{"formula": "Ba6SnNb4O18", "sg": "R-3m, rhombohedral", "case": "electrons as charge carriers", "xc": "HSE06+SOC", "Seebeck coefficient at 600 K (doping 1e+18 per cm³) [μV/K]": -809, "Seebeck coefficient at 600 K (doping 1e+19 per cm³) [μV/K]": -611, "Seebeck coefficient at 600 K (doping 1e+20 per cm³) [μV/K]": -413, "Seebeck coefficient at 600 K (doping 1e+21 per cm³) [μV/K]": -217}
{"formula": "BaMg(CO3)2", "sg": "R-3c, rhombohedral", "case": "mobile holes (h⁺)", "xc": "r2SCAN+SOC", "Seebeck coefficient at 600 K (doping 1e+18 per cm³) [μV/K]": 722, "Seebeck coefficient at 600 K (doping 1e+19 per cm³) [μV/K]": 524, "Seebeck coefficient at 600 K (doping 1e+20 per cm³) [μV/K]": 327, "Seebeck coefficient at 600 K (doping 1e+21 per cm³) [μV/K]": 148}
{"formula": "Li2AlO(BO3)", "sg": "P2_1/c, monoclinic", "case": "electrons as charge carriers", "xc": "HSE06+SOC", "Seebeck coefficient at 600 K (doping 1e+18 per cm³) [μV/K]": -512, "Seebeck coefficient at 600 K (doping 1e+19 per cm³) [μV/K]": -316, "Seebeck coefficient at 600 K (doping 1e+20 per cm³) [μV/K]": -138}
{"formula": "Lu2Si2O7", "sg": "P43212", "case": "holes", "xc": "r2SCAN+SOC", "remark": "The holes are so heavy that they may hop rather than move in bands, which the calculation assumes", "Seebeck coefficient at 600 K (doping 1e+18 per cm³) [μV/K]": 847, "Seebeck coefficient at 600 K (doping 1e+19 per cm³) [μV/K]": 649, "Seebeck coefficient at 600 K (doping 1e+20 per cm³) [μV/K]": 450, "Seebeck coefficient at 600 K (doping 1e+21 per cm³) [μV/K]": 251}
{"formula": "Cu2HgSiSe3S", "sg": "Cm", "case": "holes", "xc": "r2SCAN+SOC", "remark": "The undoped crystal's own electrons and holes change the coefficient by 10 μV/K or more up to 10¹⁹ per cm³ at 600 K and up to 10²⁰ at 900 K, and the second set's often at heavier doping and lower temperature too. Those values, of which some even have their sign reversed, hang on the gap, and on giving electrons and holes the same relaxation time. r2SCAN usually makes a gap too narrow. HSE06 gives these bands a gap of 1.05 eV", "Seebeck coefficient at 600 K (doping 1e+18 per cm³) [μV/K]": -11, "Seebeck coefficient at 600 K (doping 1e+19 per cm³) [μV/K]": 456, "Seebeck coefficient at 600 K (doping 1e+20 per cm³) [μV/K]": 301, "Seebeck coefficient at 600 K (doping 1e+21 per cm³) [μV/K]": 148}
{"formula": "PtSO4", "sg": "P4_2/m, tetragonal", "case": "electrons as charge carriers", "xc": "r2SCAN+SOC", "remark": "The electrons are so heavy that they may hop rather than move in bands, which the calculation assumes", "Seebeck coefficient at 600 K (doping 1e+18 per cm³) [μV/K]": -826, "Seebeck coefficient at 600 K (doping 1e+19 per cm³) [μV/K]": -627, "Seebeck coefficient at 600 K (doping 1e+20 per cm³) [μV/K]": -429, "Seebeck coefficient at 600 K (doping 1e+21 per cm³) [μV/K]": -232}
{"formula": "LuTe3", "sg": "Cmcm, orthorhombic", "case": "electrons as charge carriers", "xc": "r2SCAN+SOC", "remark": "The undoped crystal's own electrons and holes change the coefficient by 10 μV/K or more up to 10²¹ per cm³ at 300 K, up to 10²¹ at 600 K and up to 10²¹ at 900 K, and the second set's often at heavier doping and lower temperature too. Those values hang on the overlap, and on giving electrons and holes the same relaxation time. r2SCAN can close a real gap", "Seebeck coefficient at 600 K (doping 1e+18 per cm³) [μV/K]": -7, "Seebeck coefficient at 600 K (doping 1e+19 per cm³) [μV/K]": -7, "Seebeck coefficient at 600 K (doping 1e+20 per cm³) [μV/K]": -7}
{"formula": "AgVF6", "sg": "C2/m, monoclinic", "case": "electrons as charge carriers", "xc": "r2SCAN+SOC", "remark": "The undoped crystal's own electrons and holes change the coefficient by 10 μV/K or more up to 10¹⁸ per cm³ at 600 K and up to 10²⁰ at 900 K, and the second set's often at heavier doping and lower temperature too. Those values, of which some even have their sign reversed, hang on the gap, and on giving electrons and holes the same relaxation time. r2SCAN usually makes a gap too narrow. HSE06 gives these bands a gap of 2.10 eV; The electrons are so heavy that they may hop rather than move in bands, which the calculation assumes", "Seebeck coefficient at 600 K (doping 1e+18 per cm³) [μV/K]": -768, "Seebeck coefficient at 600 K (doping 1e+19 per cm³) [μV/K]": -664, "Seebeck coefficient at 600 K (doping 1e+20 per cm³) [μV/K]": -467, "Seebeck coefficient at 600 K (doping 1e+21 per cm³) [μV/K]": -270}